Computed values

Q: What does r²SCAN+rVV10 give for CaO(100)/CaO2(001), fit 2?
A: The W_sep is 0.510 J m-2, the shortest interatomic distance across the interface is 2.44 Å and the interfacial dipole shift is -0.316 eV.